According to r2SCAN+rVV10, C15H16N4O2 (space group No. 9) has an electrons per atom (filled shells, N 2p) of 3.6 and a band centre from the valence band top (filled shells, N 2p) of -3.96 eV.
According to HISS, AgSn5 (space group Fmmm) has a density of states within about 0.4 eV of the Fermi level of 0.360 states/eV per atom.
According to rev-vdW-DF2, K4Cd4As2BiSb (space group No. 107) (biaxially strained by -3.6% in the (110) plane) has a calculated band gap of 0.00 eV.
According to r2SCAN, AlCr2S4 (space group No. 227) has an electrons per atom (filled shells, Al 3p) of 1.6, an electrons per atom (filled shells, Cr 3d) of 4.7, a band centre from the Fermi level (filled shells, Cr 3d) of -3.30 eV, an electrons per atom (filled shells, S 3p) of 4.8 and a band centre from the Fermi level (filled shells, S 3p) of -4.78 eV.